Calculated properties

| formula | case | method | remark | SD of vertical charge transition level from E_VBM across defect sites (q: -3 → -2) [eV] |
|---|---|---|---|---|
| a-O0.7143Ta0.2857 | Os substituting for Ta (Os_{Ta}) | HSE | this method missed its lab check; a learned potential made the glass | 0.60 |